Simulation summary

Crystal  Space group  System  Functional  Remark  Result
Hf2ZrRh  P4/mmm, tetragonal  uniaxial strain ε = -1.6% along [110]  HSE06 hybrid DFT  without LO-TO splitting  highest zone-center phonon 184 cm⁻¹
P6/mmm ScB2(0001) on P6322 SrTa4O11(10-12)  -  -  r²SCAN+rVV10  -  shortest distance across 2.08 Å
C40 tantalum disilicide(21-30)  -  -  r²SCAN+rVV10  -  surface energy 2.63 J/m²
LaY3S6  P21/m, monoclinic  -  r2SCAN meta-GGA  -  percent change of axes for 1 percent of volume (a) 0.37; percent change of axes for 1 percent of volume (b) 0.35; percent change of axes for 1 percent of volume (c) 0.26
CaAu2Sn  Fm-3m, cubic  -  r2SCAN meta-GGA  -  permittivity at 633 nm (ε1) -19; permittivity at 633 nm (ε2) 9.1
LaMgGe  Pnma, orthorhombic  -  r2SCAN meta-GGA  -  magnetisation 0.12 T; spin polarisation at Fermi level -12 %
GeNbTe4  Cmc21, orthorhombic  -  r²SCAN+rVV10  -  electrons per atom (filled shells, Ge 4s) 1.6; band centre from the Fermi level (filled shells, Ge 4s) -8.71 eV; electrons per atom (filled shells, Ge 4p) 2.5; electrons per atom (filled shells, Nb 4d) 4.3; band centre from the Fermi level (filled shells, Nb 4d) -2.93 eV; electrons per atom (filled shells, Te 5s) 1.8
Ta3SI7  P3m1  -  r²SCAN+rVV10  -  mean Bader basin volume (Ta) 15.3 Å³; mean Bader basin volume (S) 26.1 Å³; mean Bader basin volume (I) 37.7 Å³
LiAuF5  P-1, triclinic  -  r2SCAN meta-GGA  -  hole mass (at 4° from b) 3.9 m_e
double perovskite La2ZnPtO6  -  vacant oxygen site, Wyckoff site 4e at 0.35, 0.21, 0.05, growth conditions giving the lowest defect formation energy  r²SCAN with HSE06 band edges  further charges may be stable  formation energy with Fermi level in mid gap 1.63 eV
Ba2InIrO6  C2/m, monoclinic  -  r2SCAN meta-GGA  has imaginary modes  most imaginary phonon frequency -278 cm-1
Ru2Si on top of F-terminated diamond(001)  -  -  r²SCAN with HSE06 band edges  this method failed its lab check  electron barrier 1.60 eV; hole barrier 3.70 eV
Ba2MgBiSb  Cmc21, orthorhombic  hydrogen at an interstitial site, under the most favorable growth conditions for the defect  r²SCAN+rVV10 with HSE06 band edges  -  formation energy with Fermi level in mid gap 1.14 eV
PtTeI2  P21/m, monoclinic  -  r²SCAN+rVV10  -  computed smallest direct gap 0.993 eV
CoTe2  P-3m1  -  r²SCAN+rVV10  -  nearest neighbours (Co–Te) 2.53 Å
BiIn2S4  Imma, orthorhombic  -  r²SCAN + spin-orbit coupling  The undoped crystal's own electrons and holes change the coefficient by 10 μV/K or more up to 10²¹ per cm³ at 300 K, up to 10²¹ at 600 K and up to 10²¹ at 900 K, and the second set's often at heavier doping and lower temperature too. Those values, of which some even have their sign reversed, hang on the overlap, and on giving electrons and holes the same relaxation time. r2SCAN can close a real gap. HSE06 gives these bands no gap  undoped Seebeck coefficient (300 K) -3 μV/K; undoped Seebeck coefficient (600 K) -6 μV/K; undoped Seebeck coefficient (900 K) -9 μV/K